DFT results

We ran r²SCAN+rVV10 on CaSn4Te5 (I4/mmm) and found that its electron effective mass is 0.19 m_e.

When MgAgRbCl4 (I4mm, no. 107) is calculated with GGA-PBEsol, the electron effective mass is 0.52 m_e.

We ran DFT-LDA on Cu2TiSe2Te (Imm2) (-1.5% biaxial strain in the (001) plane) and found that its electron effective mass is 0.99 m_e.

We ran r²SCAN+rVV10 on ordered AgI0.25Cl0.75 (I-42m, no. 121) and found that its electron effective mass is 0.29 m_e.

We ran MS2 on Al4ZnAs4Se (R3m, no. 160) and found that its electron effective mass is 0.35 m_e.

We ran r²SCAN on AuAgO2 (P21/c, no. 14) and found that its electron effective mass is 0.72 m_e.

We ran GGA-PBEsol on LuLaO3 (P3m1, no. 156) (biaxially strained by +1.6% in the (11-20) plane) (remark: doubtful) and found that its electron effective mass is 1.10 m_e.

We ran r²SCAN+D3(BJ) on C8H18As2O4 (C2/m, no. 12) (remark: doubtful) and found that its electron effective mass is 4.18 m_e.

When Sr2TeI2 (R-3m, no. 166) is calculated with SCAN+rVV10, the electron effective mass is 0.62 m_e.

We ran WC on SnAl2S (I-42d, no. 122) and found that its electron effective mass is 0.30 m_e.

We ran r²SCAN on rhombohedral KNbO3 (R3m) (remark: doubtful: two programs disagree under PBEsol) and found that its electron effective mass is 0.78 m_e.

We ran GGA-PBEsol on Rb2TeO2F4 (C2/m, no. 12) and found that its electron effective mass is 0.81 m_e.

We ran r²SCAN on MgBe2As2 (P-3m1) and found that its electron effective mass is 0.31 m_e.

When Ca6Te5Se (C2/m, no. 12) is calculated with r²SCAN+rVV10, the electron effective mass is 0.37 m_e.

We ran DFT-LDA on ordered Cs0.5Rb0.5CaSb (P4mm, no. 99) and found that its electron effective mass is 0.55 m_e.

When ferrocene (C10H10Fe) (P21/c, no. 14) (under 3 GPa pressure) is calculated with rVV10, the electron effective mass is 2.95 m_e.